Within r2SCAN with HSE06 band edges, a C monovacancy in trigonal Cs2PtC2 in #164 is found to have a zero-phonon energy for electron capture at a centre of charge +1 of 1.12 eV, a reorganization energy for electron capture by the q = +1 defect of 0.25 eV, a mean phonon energy ħω for electron capture at q = +1 of 16 meV, a lower limit on the Huang–Rhys factor for electron capture by a center of charge +1 of 15.3, a classical barrier for nonradiative electron capture in the +1 charge state of 0.76 eV and a luminescence peak if a centre of charge +1 captures an electron radiatively of 0.87 eV.
Mg-site Cr in orthorhombic MgMoTeO6 in #18 was studied in r2SCAN+rVV10 with HSE06 band edges (remark: further charges may be stable), where its zero-phonon energy for electron capture at a centre of charge +3 equals 3.49 eV, its reorganization energy for electron capture by the q = +3 defect equals 0.97 eV, its mean phonon energy ħω for electron capture at q = +3 equals 67 meV, its classical barrier for nonradiative electron capture in the +3 charge state equals 1.64 eV, its luminescence peak if a centre of charge +3 captures an electron radiatively equals 2.52 eV and its 300 K emission peak width (FWHM) for capture of a CBM electron by the +3 charge state equals 0.65 eV.
Within r2SCAN with HSE06 band edges, interstitial O in CaBi2O4 in C2/m is found to have a 0–0 transition energy for hole capture starting from charge state -2 of 1.49 eV, a relaxation energy for hole capture in charge state -2 of 0.65 eV, an average phonon energy for hole capture in charge state -2 of 41 meV, a lower bound on the Huang–Rhys factor S for hole capture in charge state -2 of 15.9, a classical barrier for nonradiative hole capture in charge state -2 of 0.27 eV and an Eem (radiative h⁺ capture, initial charge -2) of 0.84 eV.
Within r2SCAN with HSE06 band edges, an O monovacancy in tetragonal BaMo4O8(PO4)2 in #121 (Wyckoff 8i, at 0.13 0.13 0.59 in direct coordinates) is found to have a zero-phonon energy for electron capture at a centre of charge +1 of 2.04 eV, a reorganization energy for electron capture by the q = +1 defect of 0.90 eV, a mean phonon energy ħω for electron capture at q = +1 of 71 meV, a lower limit on the Huang–Rhys factor for electron capture by a center of charge +1 of 12.6, a classical barrier for nonradiative electron capture in the +1 charge state of 0.36 eV and a luminescence peak if a centre of charge +1 captures an electron radiatively of 1.13 eV.
Li on In's site in ZnInGaO4 in R3m was studied in r2SCAN with HSE06 band edges, where its zero-phonon energy for electron capture at a centre of charge -1 equals 1.74 eV, its mean phonon energy ħω for electron capture at q = -1 equals 47 meV and its classical barrier for nonradiative electron capture in the -1 charge state equals 0.15 eV.
Within r2SCAN with HSE06 band edges, Zr-site Ta in monoclinic ZrF4 in #14 (remark: further charges may be stable) is found to have a 0–0 transition energy for hole capture starting from charge state 0 of 6.28 eV, a relaxation energy for hole capture in charge state 0 of 1.44 eV, an average phonon energy for hole capture in charge state 0 of 72 meV, a lower bound on the Huang–Rhys factor S for hole capture in charge state 0 of 20.1, a classical barrier for nonradiative hole capture in charge state 0 of 4.06 eV and an Eem (radiative h⁺ capture, initial charge 0) of 4.84 eV.
Within r2SCAN with HSE06 band edges, H at an interstitial site in trigonal BaAg2S2 in #164 is found to have a 0–0 transition energy for hole capture starting from charge state -1 of 1.02 eV, a relaxation energy for hole capture in charge state -1 of 0.41 eV, an average phonon energy for hole capture in charge state -1 of 52 meV, a classical barrier for nonradiative hole capture in charge state -1 of 0.22 eV, an Eem (radiative h⁺ capture, initial charge -1) of 0.61 eV and a luminescence band width at 300 K for capture of a hole by the defect with charge -1 of 0.39 eV.
Te on Ca's site in Ca3TeO6 in P21/c (site 2a at 0 0 0) was studied in r2SCAN with HSE06 band edges (remark: further charges may be stable), where its zero-phonon energy for electron capture at a centre of charge +4 equals 3.41 eV, its reorganization energy for electron capture by the q = +4 defect equals 1.02 eV, its mean phonon energy ħω for electron capture at q = +4 equals 60 meV, its lower limit on the Huang–Rhys factor for electron capture by a center of charge +4 equals 17.1, its classical barrier for nonradiative electron capture in the +4 charge state equals 1.39 eV and its luminescence peak if a centre of charge +4 captures an electron radiatively equals 2.39 eV.